{"formula": "HfZrO4", "sg": "Pc, No. 7", "case": "Y atom occupying a Zr lattice site paired with an Y atom occupying a Zr lattice site, ordered alloy structure", "xc": "r2SCAN meta-GGA", "remark": "the host may rearrange around Y_Zr–Y_Zr(+1); the host may rearrange around Y_Zr(+1)", "binding energy E_b (energy cost of separating the pair) for Y(Zr)^{×} + Y(Zr)^{•} ⇌ (Y(Zr)-Y(Zr))^{•} [eV]": 0.34}